DFT results

At the r2SCAN+U level, Cs2MnF4 [I4/mmm] shows an electron effective mass of 0.45 m_e. At the TPSSh level, the Ti-Au-Ga compound TiAuGa [F-43m] (-1.2% biaxial strain parallel to (001)) shows a calculated minimum direct energy gap of 1.195 eV. At the DFT (r2SCAN) level, the Ni-Pd compound Ni₅Pd [Pmmn] shows an ω_p of 6.14 eV, an RMS Fermi velocity of 3.72 ×10⁵ m/s, an interconnect figure of merit ρλ of 6.46 ×10⁻¹⁶ Ω m², a lowest plasma frequency ω_p of 5.76 eV, a largest intraband plasma frequency of 6.33 eV and a ρλ product along the best axis of 6.33 ×10⁻¹⁶ Ω m². According to r2SCAN+rVV10, C₁₆H₁₂CdO₅ [P2/c] has a principal component of the electric field gradient at the cadmium site of -10.3 ×10²¹ V/m² and an asymmetry parameter of the electric field gradient at Cd of 0.09.